At the r2SCAN level, intermetallic SrFe4Sn6 [Fmm2] shows a states at the Fermi level of 0.40 per eV per atom.
At the r2SCAN level, YAg2ScO4 (yttrium silver scandium oxide) [P-3m1] (absolute temperature 300 K) shows a lattice thermal conductivity (a) of 8.7 W/(m K), a lattice thermal conductivity (b) of 8.7 W/(m K) and a lattice thermal conductivity (c) of 14 W/(m K).